{"compound": "WIr3", "space_group": "Pmmn", "method": "r²SCAN", "R(450 nm) [%]": 62, "R(550 nm) [%]": 61, "R(633 nm) [%]": 60, "R(650 nm) [%]": 60}